We ran G0W0@HSE06 on infinite-layer CaCuO₂ and found that its minimum direct quasiparticle gap within a single spin channel (G_0W_0, HSE06 starting point) is 3.87 eV, its exchange splitting of the conduction band minimum from G0W0 on top of HSE06 is 0.00 eV, its G₀W₀(HSE06) fundamental gap is 3.23 eV and its exchange splitting of the valence band maximum from G0W0 on top of HSE06 is 0.00 eV. As measured, CaCuO2 (P4/mmm) has a band gap of 1.5 eV.
We ran G0W0@HSE06 on HfV₂O₆ in C2/m and found that its minimum direct quasiparticle gap within a single spin channel (G_0W_0, HSE06 starting point) is 3.45 eV, its exchange splitting of the conduction band minimum from G0W0 on top of HSE06 is 0.00 eV, its G₀W₀(HSE06) fundamental gap is 3.40 eV and its exchange splitting of the valence band maximum from G0W0 on top of HSE06 is 0.00 eV.